Simulation summary

| formula | space group | method | result |
|---|---|---|---|
| Na2CaMnF6 | P21/c | a learned potential, harmonic, on a structure that the potential relaxed and DFT didn't | wavenumber of the lowest-lying q = 0 optical phonon computed with an ML potential (negative for an unstable mode) -63 cm⁻¹; highest zone-centre mode wavenumber from an ML force field neglecting LO/TO splitting 458 cm⁻¹; minimum phonon frequency over cell-doubling q-points with a machine-learned interatomic potential (negative values denote imaginary frequencies) -43 cm⁻¹; largest imaginary phonon frequency from a machine-learning potential (given as negative, 0 if none) -63 cm⁻¹; highest phonon frequency from a machine-learned interatomic potential 489 cm⁻¹ |
| CsClO4 | I41/amd | a learned potential, harmonic, on a structure that the potential relaxed and DFT didn't | wavenumber of the lowest-lying q = 0 optical phonon computed with an ML potential (negative for an unstable mode) 14 cm⁻¹; highest zone-centre mode wavenumber from an ML force field neglecting LO/TO splitting 1152 cm⁻¹; minimum phonon frequency over cell-doubling q-points with a machine-learned interatomic potential (negative values denote imaginary frequencies) -8 cm⁻¹; highest phonon frequency from a machine-learned interatomic potential 1193 cm⁻¹ |
| TiIrF5 | C2/m | PET-OMat, harmonic, on a structure that the potential relaxed and DFT didn't | wavenumber of the lowest-lying q = 0 optical phonon computed with an ML potential (negative for an unstable mode) -103 cm⁻¹; highest zone-centre mode wavenumber from an ML force field neglecting LO/TO splitting 764 cm⁻¹; minimum phonon frequency over cell-doubling q-points with a machine-learned interatomic potential (negative values denote imaginary frequencies) -108 cm⁻¹; largest imaginary phonon frequency from a machine-learning potential (given as negative, 0 if none) -108 cm⁻¹; highest phonon frequency from a machine-learned interatomic potential 764 cm⁻¹ |